Task: estimate the r²SCAN result for Ni₂CoGe in #139.
Answer: d ln M/d ln V 1.14 and incompressibility K 190 GPa

Q: What does HSE06 + SOC give for HfTiSe₄ in #10?
A: The intrinsic Seebeck coefficient along the direction of highest electrical conductivity at 300 K is 290 μV/K, the intrinsic Seebeck coefficient along the direction of highest electrical conductivity at 600 K is 77 μV/K, the intrinsic Seebeck coefficient along the direction of highest electrical conductivity at 900 K is 28 μV/K, the zero-doping Seebeck coefficient at 300 K in the second most conductive principal direction is 222 μV/K, the zero-doping Seebeck coefficient at 600 K in the second most conductive principal direction is 142 μV/K and the zero-doping Seebeck coefficient at 900 K in the second most conductive principal direction is 85 μV/K.

Task: estimate the r²SCAN result for EuBi₂S₄ in #62 (remark: may be too low, without LO-TO splitting).
Answer: maximum phonon frequency 293 cm⁻¹

Task: estimate the r²SCAN result for YIn₃ in contact with SiGe(001).
Answer: interfacial energy σ 0.54 J m-2

Q: What does r²SCAN give for Sc₆C₂PS₃ in #12?
A: The occupied S 3p band center relative to the Fermi level is -4.69 eV.

Q: What does r²SCAN give for Fe₁₁Co₅ in #123?
A: The second-order elastic constant C11 is 302 GPa, the second-order elastic constant C12 is 147 GPa, the second-order elastic constant C13 is 144 GPa, the second-order elastic constant C33 is 302 GPa, the second-order elastic constant C44 is 138 GPa and the second-order elastic constant C66 is 135 GPa.

Q: What does r²SCAN give for YV₂Ga₄ in #139?
A: The free-carrier plasma frequency is 2.50 eV, the v_F,rms is 2.72 ×10⁵ m/s, the electrical resistivity times electron MFP is 23.9 ×10⁻¹⁶ Ω m², the min. plasma freq. is 2.01 eV, the Drude plasma energy (maximum over directions) is 2.72 eV and the product of resistivity and electron mean free path along the most favourable axis is 19.6 ×10⁻¹⁶ Ω m².

Task: estimate the r²SCAN result for Sc₄In₄N in #123.
Answer: shear modulus 54 GPa and Young's modulus 134 GPa

Q: What does r2SCAN+rVV10 give for I4/mmm In(101) on C2/m As2Te3(100) (remark: this method failed a lab check: work of separation)?
A: The separation work is 0.45 J m-2.

Task: estimate the GGA-PBEsol result for the neutral Kᵢ defect in KMnSbI₆ in #149 (27-site supercell, all Δμ = 0 relative to the elemental phases).
Answer: defect formation energy -1.1 eV

Q: What does r2SCAN+U give for iron(II) ultraphosphate (FeP₄O₁₁) in #2?
A: The shear modulus is 29.1 GPa, the Young's modulus is 66.5 GPa, the Poisson ratio is 0.14, the calculated density is 2.90 g/cm3, the incompressibility K is 30.6 GPa and the elastic anisotropy (universal index) is 0.38.

Q: What does r²SCAN give for Be₂GeO₄ in #62?
A: The magnetic moment per atom is 0.0 Bohr magnetons per atom.